Calculated properties

tetragonal V4FeRu (P4/mmm) | r²SCAN | saturation magnetization 0.049 T | spin polarisation at the Fermi level 14 %